| Crystal | Symmetry | Theory | Total magnetic moment per atom [Bohr magnetons per atom] |
|---|---|---|---|
| K$_{2}$MnV$_{4}$O$_{12}$ | P2$_{1}$/c, #14 | r2SCAN+U | 0.3 |